Simulation summary

formula; symmetry; functional; result
ZrSi₅C₃Ge₃; Pm; PET-OMat-S (machine-learned potential); unit-cell volume (12 atoms) 188.3 Å³
indium(III) nitride; F4̄3m; AM05; "volume of the unit cell (8 atoms) 127.2 Å³; volume per atom 15.90 Å³"
NbHfSi₂; Pc; DFT (r2SCAN); "unit cell volume 652.8 Å³; number of formula units Z 10"
Cu₄Sc₂SiGeC₂; Amm2; hybrid DFT (HSE06); "unit cell volume 269.7 Å³; number of formula units Z 2"
SnGa₂Ir₄Sr₄Ge; I4mm; DFT-PBEsol; "unit-cell volume 558.7 Å³; number of formula units Z 2"
MnLi₂KF₆; R3̄; r²SCAN+U; "volume of the unit cell (hexagonal axes) 730.2 Å³; number of atoms in the cell 60"
Li₂GeCl₆; R3̄; DFT (r2SCAN); "unit cell volume (hexagonal axes) 598.6 Å³; number of atoms in the cell 27"
PtRb₂; Fm3̄m; DFT (r2SCAN); "unit cell volume (Z = 4) 485.4 Å³; volume per atom 40.45 Å³"
Hf2Bi; I4/mmm; DFT (r2SCAN); cell volume (Z = 4) 282.8 Å³
CdIBr; P3m1; DFT-PBE; "unit cell volume 114.6 Å³; number of atoms in the cell 3"
Co₂SrB₂; I4/mmm; DFT (r2SCAN); volume of the conventional unit cell (Z = 2) 136.3 Å³
Pd₇Ge; Fm3̄m; DFT (r2SCAN); "volume of the conventional unit cell 474.6 Å³; number of atoms in the cell 32"